Calculated properties

Formula; Symmetry; Theory; Vibrational entropy S_vib at T = 50 K [J/(mol K)]; Vibrational entropy S_vib at T = 100 K [J/(mol K)]; Vibrational entropy S_vib at T = 200 K [J/(mol K)]; Vibrational entropy S_vib at T = 298 K [J/(mol K)]; Vibrational entropy S_vib at T = 600 K [J/(mol K)]; Vibrational entropy S_vib at T = 1000 K [J/(mol K)]
Zn₂NiV₃O₈; C2; r²SCAN+U; 10; 50; 153; 246; 456; 626